DFT results

Ba2FeNbO6 [Fm-3m], S substituting for O, 1 in 24 | N12 (remark: not the ground state; doubtful: it includes the strain energy of another functional's geometry) | energy of substitution 3.34 eV
F6FeTa [Fm-3m, No. 225], -2% uniaxial strain along [001] | GGA-PBEsol | net spin moment 0.38 Bohr magnetons per atom
HfO4Si [I41/amd, No. 141], N incorporated on the O sublattice | PBE0 (remark: N_O(+5) may not be converged; the host may rearrange around N_O(+5)) | metastable (5+/4+) level relative to the valence band maximum 1.32 eV
HfO4Zr [Pc, No. 7], defect pair of Ta incorporated on the Hf sublattice and Y incorporated on the Hf sublattice, an ordered alloy | HSE (remark: some electrons of Ta_Hf–Y_Hf(-4) may be the host's own; some electrons of Ta_Hf(-3) may be the host's own) | binding energy of the complex (isolated defects minus complex) for Ta(Hf)[3-] + Y(Hf)[-] -> (Ta(Hf)–Y(Hf))[4-] -0.29 eV
NTi [P-62m, No. 189], on the lattice of TiO | HISS (remark: without LO-TO splitting) | highest-frequency Γ mode without LO–TO splitting 824 cm^-1
3R-TaS2 [R3m] | HSE06+D3(BJ) | ΔHf -1.28 eV/atom [observed: TaS2 (phase not stated): formation enthalpy = -1.22 eV/atom (298 K)]
Sr3PdSn3Bi2 [P-62m] | r2SCAN+rVV10 | ⟨q_Bader⟩(Sr) 1.37 e | ⟨q_Bader⟩(Pd) -0.87 e | ⟨q_Bader⟩(Sn) -0.31 e | ⟨q_Bader⟩(Bi) -1.16 e
Ag4AuPd [C2/m, No. 12] | r²SCAN | bulk elastic modulus 123 GPa